{"compound": "half-Heusler HfIrSb", "system": "conduction-band electrons", "method": "HSE06 + SOC", "highest power factor over relaxation time (300 K) [×10¹⁰ W/(m K² s)]": 14, "highest power factor over relaxation time (600 K) [×10¹⁰ W/(m K² s)]": 43, "highest power factor over relaxation time (900 K) [×10¹⁰ W/(m K² s)]": 74}